r2SCAN run on CoCuTi2 (P4/mmm, No. 123) finished: worst-axis resistivity scaling figure of merit ρ0 × λ = 13.9 ×10⁻¹⁶ Ω m², spin polarization P of the electric current = 75 %
r2SCAN run on CaMg4Zn2 (P42/mnm, No. 136) finished: worst-axis resistivity scaling figure of merit ρ0 × λ = 14.9 ×10⁻¹⁶ Ω m²
r2SCAN run on AgLa3 (P4/mmm, No. 123) finished: worst-axis resistivity scaling figure of merit ρ0 × λ = 13.0 ×10⁻¹⁶ Ω m², spin polarization P of the electric current = 1 %
r2SCAN+rVV10 run on Ca2GaBiP (P21/m) finished: worst-axis resistivity scaling figure of merit ρ0 × λ = 75.8 ×10⁻¹⁶ Ω m²
r2SCAN run on B4ScTa (P6/mmm, No. 191) finished: worst-axis resistivity scaling figure of merit ρ0 × λ = 29.7 ×10⁻¹⁶ Ω m²
r2SCAN run on GeScSe (P4/nmm, No. 129) finished: worst-axis resistivity scaling figure of merit ρ0 × λ = 123 ×10⁻¹⁶ Ω m²
r2SCAN run on HfSnTi2 (P4/mmm, No. 123) finished: worst-axis resistivity scaling figure of merit ρ0 × λ = 18.9 ×10⁻¹⁶ Ω m²
r2SCAN run on Ni3PdTi8 (P4/mmm, No. 123) finished: worst-axis resistivity scaling figure of merit ρ0 × λ = 19.2 ×10⁻¹⁶ Ω m²
r2SCAN run on Rh3Sc4 (R-3m, No. 166) finished: worst-axis resistivity scaling figure of merit ρ0 × λ = 16.9 ×10⁻¹⁶ Ω m²
r2SCAN run on FeGe3Ir4La2 (P-4m2, No. 115) finished: worst-axis resistivity scaling figure of merit ρ0 × λ = 55.4 ×10⁻¹⁶ Ω m²
r2SCAN run on AlCa2Pd4Si3 (P-4m2, No. 115) finished: worst-axis resistivity scaling figure of merit ρ0 × λ = 18.6 ×10⁻¹⁶ Ω m²
r2SCAN run on Au3Th2Zn (Imm2, No. 44) finished: worst-axis resistivity scaling figure of merit ρ0 × λ = 23.7 ×10⁻¹⁶ Ω m²
r2SCAN run on niobium monoarsenide (P63/mmc, No. 194) finished: worst-axis resistivity scaling figure of merit ρ0 × λ = 22.2 ×10⁻¹⁶ Ω m²
r2SCAN run on TiRhPt2 (P4/mmm) finished: worst-axis resistivity scaling figure of merit ρ0 × λ = 11.5 ×10⁻¹⁶ Ω m²
r2SCAN+rVV10 run on AuBa4Zn (P4/mmm, No. 123) finished: worst-axis resistivity scaling figure of merit ρ0 × λ = 48.9 ×10⁻¹⁶ Ω m², spin polarization P of the electric current = -6 %
r2SCAN run on Mo10PSi5 (I422, No. 97) finished: worst-axis resistivity scaling figure of merit ρ0 × λ = 14.3 ×10⁻¹⁶ Ω m²
r2SCAN run on Cu6Zn (R-3) finished: worst-axis resistivity scaling figure of merit ρ0 × λ = 7.46 ×10⁻¹⁶ Ω m²
r2SCAN+rVV10 run on BaZrBi2 (R-3m) finished: worst-axis resistivity scaling figure of merit ρ0 × λ = 77.4 ×10⁻¹⁶ Ω m²
r2SCAN run on CaGe2LaPd5 (P4/mmm, No. 123) finished: worst-axis resistivity scaling figure of merit ρ0 × λ = 24.2 ×10⁻¹⁶ Ω m²
r2SCAN run on PdRh6Ru (P4/mmm, No. 123) finished: worst-axis resistivity scaling figure of merit ρ0 × λ = 6.93 ×10⁻¹⁶ Ω m²
r2SCAN run on Mg2RhSc (I4/mmm, No. 139) finished: worst-axis resistivity scaling figure of merit ρ0 × λ = 17.9 ×10⁻¹⁶ Ω m²
r2SCAN run on Mg3PdAg (Cmcm) finished: worst-axis resistivity scaling figure of merit ρ0 × λ = 11.0 ×10⁻¹⁶ Ω m²
r2SCAN run on N5Ti6 (C2/m, No. 12) finished: worst-axis resistivity scaling figure of merit ρ0 × λ = 17.3 ×10⁻¹⁶ Ω m²
r2SCAN run on Ga4MgPt3Y2 (P-4m2, No. 115) finished: worst-axis resistivity scaling figure of merit ρ0 × λ = 38.6 ×10⁻¹⁶ Ω m²